DFT results

When niobium pentoxide (#12) is calculated with r2SCAN+rVV10, the absolute Raman efficiency of the dominant line at wavenumbers greater than 50 cm⁻¹ is 733.7 10⁻⁹ per cm and steradian, the Raman efficiency summed over all non-longitudinal modes above 50 cm⁻¹ is 2989.1 10⁻⁹ per cm and steradian, the fraction of the total integrated Raman intensity in the strongest peak is 25 % and the maximum zone-center phonon frequency without the nonanalytic correction is 866 cm-1. In experiments on it, the highest zone-centre phonon is 995 cm⁻¹ (N, 298 K).